Calculations on β-NaS (P63/mmc) with DFT-PBEsol yield a unit cell volume (8 atoms) of 172.6 Å³.
Calculations on orthorhombic Pt5Ru (Cmmm, no. 65) with GAM yield a unit-cell volume of 185.2 Å³ and a number of atoms in the cell of 12.
With DFT-PBE, we obtain for Al5NP2As2 (R3m) a conventional cell volume (hexagonal axes) of 591.0 Å³, a number of atoms in the cell of 30 and a volume per atom of 19.70 Å³.
Calculations on tetragonal Zr3MoCN3 (P4/mmm, no. 123) with DFT-PBEsol yield a unit cell volume (Z = 1) of 91.67 Å³.
With PBE+D3(BJ), we obtain for monoclinic Mo3SeS5 (Cm, no. 8) a cell volume V (Z = 2) of 316.3 Å³.
Calculations on monoclinic InZr2TiN5 (Cm, no. 8) with DFT-r2SCAN yield a cell volume V (Z = 16) of 2098 Å³.
Calculations on monoclinic K2Sc2PuS6 (C2/m, no. 12) with r2SCAN+rVV10 yield a volume of the unit cell of 562.8 Å³ and a number of formula units Z of 2.
With PBEsol+D3(BJ), we obtain for tetragonal In4GeSb2Te (I-42m, no. 121) a volume of the unit cell (Z = 2) of 526.9 Å³ and a volume per atom of 32.93 Å³.
Calculations on tetragonal AgPF4 (P4/mmm, no. 123) with SevenNet-l3i5 (machine-learned potential) yield a volume of the conventional unit cell of 77.50 Å³ and a number of formula units Z of 1.
With PET-OMat-S (machine-learned potential), we obtain for rhombohedral Y2SiSe (R-3m, no. 166) a volume of the unit cell (hexagonal axes) of 297.3 Å³ and a number of atoms in the cell of 12.
With r2SCAN+rVV10, we obtain for La4SbAs2P (P2/m) a volume of the unit cell of 242.6 Å³ and a number of atoms in the cell of 8.
Calculations on K2IBr (P4/mmm) with PBE+D3 yield a conventional cell volume (4 atoms) of 148.2 Å³ and a volume per atom of 37.06 Å³.
Calculations on Cu2TeI6 (R-3) with HSE06+D3 yield a unit cell volume (hexagonal axes) of 994.5 Å³ and a number of atoms in the cell of 27.
With r2SCAN+rVV10, we obtain for monoclinic Ba2Mg3H10 (C2/m, no. 12) a volume of the unit cell of 751.2 Å³ and a number of atoms in the cell of 60.
Calculations on BeSi2CN2 (Cm) with DFT-HSE06 yield a conventional cell volume of 428.2 Å³ and a number of formula units Z of 8.
Calculations on Co32IrB31 (Cm) with DFT-r2SCAN yield a volume of the unit cell (128 atoms) of 1002 Å³.
Calculations on Ba2MgTeO6 (Fm-3m) with DFT-PBEsol yield a volume of the conventional unit cell (40 atoms) of 532.0 Å³.
Calculations on orthorhombic FeRuP3 (Pmn2_1, no. 31) with r2SCAN+rVV10 yield a unit cell volume of 527.2 Å³, a number of formula units Z of 8 and a volume per atom of 13.18 Å³.
With PET-OMat-S (machine-learned potential), we obtain for MgCd3O4 (P3m1) a unit cell volume of 126.9 Å³ and a number of formula units Z of 1.
Calculations on cubic SrMoO3 (Pm-3m) with DFT-r2SCAN yield a unit cell volume of 63.30 Å³, a number of atoms in the cell of 5 and a volume per atom of 12.66 Å³.
Calculations on triclinic C5H2NCl5 (P1, no. 1) with r2SCAN+D4 yield a volume of the unit cell (13 atoms) of 236.1 Å³.
With DFT-r2SCAN, we obtain for Pt7Sn8MoS8 (P1) a conventional cell volume of 473.0 Å³ and a number of formula units Z of 1.
Calculations on triclinic RbKFeO3 (P-1, no. 2) with r2SCAN+U yield a conventional cell volume (Z = 2) of 194.8 Å³.
Calculations on CsK3Cl8F4 (I4/mmm) with PET-MAD-S 1.6 (machine-learned potential) yield a unit cell volume of 832.4 Å³ and a number of formula units Z of 2.
With DFT (LDA), we obtain for SrTl (Pm-3m) a cell volume of 61.75 Å³ and a number of atoms in the cell of 2.
With PET-MAD-S 1.6 (machine-learned potential), we obtain for monoclinic In3AlGaN2Sb3 (Cm, no. 8) a cell volume V (20 atoms) of 459.7 Å³.
Calculations on orthorhombic AuAg2InSn (Fmm2, no. 42) with DFT-r2SCAN yield a conventional cell volume (20 atoms) of 417.6 Å³ and a volume per atom of 20.88 Å³.
With PBE+U, we obtain for tetragonal Gd2MnIn2Ga6 (P4/mmm, no. 123) a unit-cell volume of 226.2 Å³ and a number of formula units Z of 1.
With DFT-PBEsol, we obtain for hexagonal Be (P6_3/mmc, no. 194) a volume of the unit cell of 15.66 Å³ and a number of atoms in the cell of 2.
Calculations on hexagonal TbSF (P6_3/mmc, no. 194) with DFT-PBE yield a volume of the conventional unit cell of 103.4 Å³ and a number of formula units Z of 2.
Calculations on monoclinic Ba3In2P4 (C2/c, no. 15) with r2SCAN+rVV10 yield a cell volume of 1077 Å³ and a number of formula units Z of 4.
Calculations on 24R-SiC (R3m) with DFT (LDA) yield a cell volume V (hexagonal axes) of 490.4 Å³ and a number of atoms in the cell of 48.